Within r2SCAN+D3(BJ), monoclinic Zr4P2Se3S (No. 6) (-2.25% uniaxial strain along [100]) (remark: doubtful) is found to have a density of states within about 0.2 eV of the Fermi level of 0.328 states/eV per atom.